{"compound": "a-Ge0.13Sb0.08Te0.79", "method": "r2SCAN+rVV10", "remark": "a learned potential made the glass", "S_vib(300 K) [k_B per atom]": 6.03, "zero-point energy [meV per atom]": 17.7}